formula; symmetry; functional; Cv (T = 50 K) [J/(mol K)]; Cv (T = 100 K) [J/(mol K)]; Cv (T = 200 K) [J/(mol K)]; Cv (T = 298 K) [J/(mol K)]; Cv (T = 600 K) [J/(mol K)]; Cv (T = 1000 K) [J/(mol K)]
LiEu2(CN2)Br3; Fd-3m; r²SCAN; 84.6; 136.8; 175.5; 190.8; 207.9; 216.0